Calculated properties

When Sr3Pd7B2 (R-3m, rhombohedral) is calculated with DFT-r2SCAN, the highest phonon energy is 65 meV. When ScRhSi (Pnma, orthorhombic) is calculated with DFT-r2SCAN, the highest phonon energy is 50 meV. We ran DFT-r2SCAN on Ti3GaC2 MAX phase and found that its highest phonon energy is 88 meV. When ScAu2 (I4/mmm, tetragonal) is calculated with DFT-r2SCAN, the highest phonon energy is 33 meV. We ran DFT-r2SCAN on V3Co (Pm-3n) and found that its highest phonon energy is 46 meV. We ran DFT-r2SCAN on Fe3Al2Si4 (Cmcm, orthorhombic) and found that its highest phonon energy is 62 meV. When ScMgPd2 (P4/mmm) is calculated with DFT-r2SCAN, the highest phonon energy is 38 meV. When ScZrNi2Al4 (Amm2) is calculated with DFT-r2SCAN, the highest phonon energy is 51 meV.